First-principles data

Formula  Space group  System  Theory  Remark  Result
trigonal BaSr2As2  P-3m1, #164  holmium dopant on a strontium site  HSE06  4f levels left out  ε(0/+) − E_v 1.98 eV; donor ionization energy (0/+) 0.04 eV
orthorhombic LuIrSi  Pnma, #62  -  HSE06 + SOC  -  Seebeck coefficient along c at zero doping and T = 300 K 11 μV/K; Seebeck coefficient along c at zero doping and T = 600 K 27 μV/K; Seebeck coefficient along c at zero doping and T = 900 K 40 μV/K
rhombohedral MoTeSe  R3m, #160  -  r²SCAN+rVV10 shifted to the HSE06 gap  -  long-wavelength limit of the optical refractive index n_∞ 3.79; high-frequency relative permittivity 14.3; refractive index at a wavelength of 589 nm 5.02; static electronic birefringence 0.812; birefringence (λ = 589 nm) 1.702; direct absorption onset at α = 1 μm⁻¹ 1.70 eV
FeTiF6  Immm  -  r²SCAN+U  -  formation energy -3.23 eV/atom
orthorhombic Sr2GaAlSe5  Cmc2_1, #36  vacant gallium site  r²SCAN+rVV10 with HSE06 band edges  further charges may be stable  number of unpaired electrons in the +3 charge state 0.00; number of unpaired electrons in the +1 charge state 0.00; number of unpaired electrons in the -1 charge state 0.00; number of unpaired electrons in the -2 charge state 1; number of unpaired electrons in the -3 charge state 0.00
T-Mg3Mn2Al18  -  -  r²SCAN + SOC  -  spin magnetization 0.12 T
Fr2NaAmBr6  Fm-3m  -  r²SCAN+rVV10  -  depth of the other spin channel's band edge below the valence band maximum 0.98 eV; opposite-spin conduction band edge above the CBM 2.65 eV
trigonal TiRuCl6  P31m, #157  -  r²SCAN+U+rVV10  -  magnitude of the Ru quadrupole coupling constant 88.5 MHz; highest NQR transition frequency for Ru 26.5 MHz
rhombohedral YIrH6  R-3m, #166  -  vdW-DF2  -  elastic-constant Debye temperature T_D 375.4 K
orthorhombic Fr3InBi2  Ibam, #72  -  r²SCAN+rVV10  -  energy above hull (E_hull) 20 meV atom⁻¹; volumetric mass density 6.59 g cm⁻³; formation energy with SOC -0.489 eV/atom
hexagonal LiY3GeS7  P6_3, #173  -  r²SCAN  -  electron effective mass 0.79 m_0
cubic Sc2GeSe4  Fd-3m, #227  -  HSE06  -  calculated VBM–CBM gap 1.25 eV
rhombohedral BaPt(BO3)2  R-3, #148  at 600 K  r²SCAN  -  lattice thermal conductivity along the a axis within a single 100 nm grain 3.3 W/(m K); κ_L along b in a single 100 nm grain 3.3 W/(m K); c-axis lattice thermal conductivity of a single 100 nm grain 1.6 W/(m K)
BaAc2Tl3  P4/mmm  -  r²SCAN  -  absorption cross section per particle volume (C_abs/V) for a small sphere immersed in water, 400 to 700 nm 24 μm²/μm³; absorption cross section per particle volume (C_abs/V) for a small sphere immersed in water, 700 to 1350 nm 4.5 μm²/μm³
tetragonal CuGa2AsTe2  I-4m2, #119  tellurium on the arsenic site, in the growth that favours it most  r²SCAN+rVV10 with HSE06 band edges  -  formation energy at the VBM for charge state +1 0.14 eV; formation energy at the VBM for charge state 0 1.07 eV; formation energy at the VBM for charge state -1 2.71 eV
triclinic Ag2Te4O11  P-1, #2  -  r²SCAN shifted to the HSE06 gap  -  direct absorption onset at α = 1 μm⁻¹ 2.96 eV; calculated absorption onset energy minus bandgap 0.16 eV; direct absorption onset at α = 10 μm⁻¹ 3.22 eV; direct contribution to the absorption coefficient at 589 nm 0.00 per μm; η_max of an ideal 0.5 μm thick solar cell (direct transitions only) 4.7 %